## CaCuHP in P-6m2, no. 187
r2SCAN results
unit cell volume (Z = 1): 54.84 Å³

## Al3Rh in Pm-3m, no. 221
WC results
unit cell volume (Z = 1): 56.88 Å³

## GaN5Sc4 in R-3m, no. 166
SevenNet-l3i5+D3(BJ) (machine-learned potential) results
unit cell volume (hexagonal axes, 30 atoms): 326.5 Å³

## BInN2 in P-3m1, no. 164
rev-vdW-DF2 results
unit cell volume: 108.6 Å³
number of atoms in the cell: 8

## GeP4Si2 in P2_1/m, no. 11
MACE-MPA-0 (machine-learned potential) results
unit cell volume (Z = 2): 306.8 Å³

## Ta2WPt in Ama2
PET-OMAD-S (machine-learned potential) results
unit cell volume: 262.5 Å³
number of formula units Z: 4

## Co3Fe2Ni2 in C2/m, no. 12
EAM (force field) results
unit cell volume (14 atoms): 156.7 Å³
volume per atom: 11.19 Å³

## Li5NbO5 in C2/m, no. 12
PBEsol results
unit cell volume (Z = 2): 211.4 Å³

## AsAuGaP in R3m, no. 160
PET-OMAD-S (machine-learned potential) results
unit cell volume (hexagonal axes): 258.4 Å³
number of formula units Z: 3
volume per atom: 21.54 Å³

## AlNbO4 in P21
PBEsol results
unit cell volume (12 atoms): 117.3 Å³

## ilmenite-type GeMgO3
rigid-ion Morse (force field) results
unit cell volume (hexagonal axes): 297.7 Å³
number of atoms in the cell: 30
volume per atom: 9.925 Å³

## O5TaV in Pmn2_1, no. 31
SCAN results
unit cell volume (Z = 2): 180.3 Å³